Compound; Space group; System; Method; Result; experimental value
Cu3FeRh4O9; C2/m; -; r²SCAN+U; "density 6.82 g/cm3; energy above the lowest-energy combination of other phases 51 meV atom⁻¹"; -
Rb3Ta2AsS11; Cc; -; r²SCAN0; calculated band gap 3.74 eV; optical gap = 2.21 eV (powder, electronic absorption spectroscopy)
Ba2NiF6(0001) surface; P-3m1; 9.0-Å-thick slab; hybrid DFT (HSE06); surface ionization potential (IP) 6.36 eV; -
Pd3Se; Cmcm; -; DFT (r2SCAN); heat of formation -0.19 eV atom⁻¹; -